Calculations on tetragonal RbMnSb (space group #129) with r2SCAN+rVV10 yield a Vzz(Rb) of 0.35 ×10²¹ V/m², an EFG asymmetry (Rb) of 0.00, a magnitude of CQ(Rb) of 1.14 MHz, a highest-frequency Rb NQR line of 0.568 MHz, a Vzz(Mn) of 1.64 ×10²¹ V/m² and an EFG asymmetry (Mn) of 0.00.